ensemble Monte Carlo (on r²SCAN's valleys corrected by HSE06) predicts that scheelite-type silver pertechnetate in I41/a (remark: with couplings borrowed from higher states) has an electron velocity roll-off from the peak field E_p to 2E_p of 7 %, a peak electron drift velocity of 0.59 10⁷ cm/s, a field strength at which the electron drift velocity rises to 90% of its maximum of 680 kV/cm, an electron mobility parallel to the electric field (Monte Carlo) of 17 cm2/V·s, an average electron energy at 300 kV/cm of 0.068 eV and a transient electron drift velocity averaged over the initial 50 nm at 300 kV/cm of 0.36 10⁷ cm/s.